compound, space group, system, functional, remark, result
Ba1 In1 P2 Rb1, No. 12, -, r2SCAN+rVV10, -, n-type DOS effective mass 0.23 m₀; effective density of states in the conduction band at room temperature 2.7e+18 cm^-3; spacing of the two lowest CBs 0.60 eV; mh 0.59 m₀; hole DOS mass mdh 1.8 m₀; effective density of states in the valence band at room temperature 6.2e+19 cm^-3
Al3 H1 Na4 O13 Si3, No. 161, -, G₀W₀@r2SCAN, -, computed G₀W₀ gap 8.15 eV
Fe6AlSi, P4/mmm, "(001) surface, ending in FeAl over 2 Fe", r2SCAN, -, work function Φ 4.59 eV
Ca2 Cl5 Na1, No. 63, -, r2SCAN+rVV10, -, Na-site Vzz 0.113 ×10²¹ V/m²; EFG asymmetry parameter η at the Na site 0.22; abs(CQ) for Na 0.285 MHz; highest-frequency Na NQR line 0.144 MHz; Ca-site Vzz 0.93 ×10²¹ V/m²; EFG asymmetry parameter η at the Ca site 0.96
C1 Ge6 Si5, No. 6, "neutral missing silicon atom (site 1 of 5), simulation box of 72 atoms", HSE06, doubtful: a label or description may not fit the structure that was computed, electronic density of states near the Fermi level (within about 0.4 eV) 0.085 states/eV per atom
Ca2 Pd2 Si1, No. 43, "hafnium replacing calcium, 1 of 12 replaced", PBEsol, -, electronic density of states near the Fermi level (within about 0.4 eV) 0.507 states/eV per atom
3C-AlN, -, -, "Meep, on r2SCAN with the gap of HSE06", -, WGP extinction ratio at λ = 365 nm 0.0 dB; wire grid polariser transmission at 365 nm 96 %
In1 O7 Sb1 Y2, No. 74, -, r2SCAN, -, ΔHf -2.77 eV per atom